| Compound | Space group | Case | Theory | Result |
|---|---|---|---|---|
| Ge3Sb4O12 | I-43d | at 300 K | DFT (r2SCAN) | κL (isotopically pure) 2.7 W m⁻¹ K⁻¹; constant-volume heat capacity 2.05 MJ/(m³ K); heat-capacity-weighted anharmonic phonon linewidth as a percentage of frequency 2.4; size of cubic forces relative to harmonic forces in per cent for classical thermal motion 16 |
| Sn(NH2)2F2 | C2/m | 300 K | r²SCAN+rVV10 | κL (isotopically pure) 6.8 W m⁻¹ K⁻¹; constant-volume heat capacity 2.37 MJ/(m³ K) |